## Mg2TiAu3 in P4/mmm, (110) surface, 8.9 Å film
HSE06 results
density of states within about 0.2 eV of the Fermi energy: 0.400 states/eV per atom
largest on-site spin moment: 1.317 μB

## Y<sub>2</sub>Ni<sub>2</sub>Al in Immm, using the Er<sub>2</sub>Ni<sub>2</sub>Al cell parameters
PBEsol+SOC results
density of states within about 0.2 eV of the Fermi energy: 0.728 states/eV per atom

## beta-W, +2% axial strain in the [111] direction
OFR2 results
remark: doubtful: the average over energy may be far from the value at the Fermi level itself, and can even change the other way
density of states within about 0.2 eV of the Fermi energy: 0.357 states/eV per atom

## Mg4Co in I4/m
r²SCAN results
density of states within about 0.2 eV of the Fermi energy: 0.312 states/eV per atom

## BaPd<sub>2</sub>P<sub>2</sub> in C2/m, pressurized to 3 GPa
BLYP results
remark: doubtful
density of states within about 0.2 eV of the Fermi energy: 0.409 states/eV per atom

## Ti<sub>5</sub>MnRh<sub>4</sub> in P4/mmm, (1 0 1)-oriented surface, 5.8 Å slab
HSE03 results
density of states within about 0.2 eV of the Fermi energy: 0.647 states/eV per atom

## Ti<sub>4</sub>SbN<sub>2</sub>S in P-6m2
BEEF-vdW results
density of states within about 0.2 eV of the Fermi energy: 0.544 states/eV per atom

## IrCu<sub>4</sub>Ag in P3m1
r²SCAN results
density of states within about 0.2 eV of the Fermi energy: 0.510 states/eV per atom

## SrAg<sub>2</sub>Zn<sub>2</sub> in P4/nmm
r²SCAN results
density of states within about 0.2 eV of the Fermi energy: 0.463 states/eV per atom

## Zr2Cu2GeSiAs2 in P-4m2
PBEsol results
density of states within about 0.2 eV of the Fermi energy: 0.164 states/eV per atom
Voigt–Reuss–Hill shear modulus: 82.23 GPa
Hill Young's modulus E<sub>H</sub>: 205.3 GPa
stiffness matrix element C11: 251.8 GPa
stiffness matrix element C12: 86.05 GPa
stiffness matrix element C13: 91.33 GPa

## Mg<sub>3</sub>TiRh<sub>4</sub> in P4/mmm, under uniaxial strain of +3.6% in the [001] direction, other dimensions fixed
PBEsol results
density of states within about 0.2 eV of the Fermi energy: 0.399 states/eV per atom
σ (uniaxial, tension positive): 6.791 GPa

## NbRu<sub>2</sub>Al in P4/mmm, ε<sub>biax</sub> = -0.5% in the (100) plane
PBEsol results
density of states within about 0.2 eV of the Fermi energy: 0.313 states/eV per atom
Fermi-surface average of v<sub>F</sub>: 4.478 10⁵ m/s
strain energy per atom: 1.149 meV per atom
average of the two in-plane principal stresses (tension taken as positive): -2.227 GPa

## IrPt<sub>4</sub>Al<sub>5</sub> in P4/m
TM results
remark: doubtful
density of states within about 0.2 eV of the Fermi energy: 0.313 states/eV per atom

## BaSr<sub>2</sub>AlO in P4/mmm, using the BaSr<sub>2</sub>InO cell parameters
HSE06 results
density of states within about 0.2 eV of the Fermi energy: 0.754 states/eV per atom

## NbPt in P2/m, +1.12% shear deformation between [001] and [010]
PBEsol results
density of states within about 0.2 eV of the Fermi energy: 0.560 states/eV per atom
strain energy per atom: 0.617 meV per atom
τ<sub>shear</sub>: 1.108 GPa

## Nb<sub>3</sub>In in Cmmm
MS-PBEl results
density of states within about 0.2 eV of the Fermi energy: 0.958 states/eV per atom
Fermi-surface average of v<sub>F</sub>: 4.338 10⁵ m/s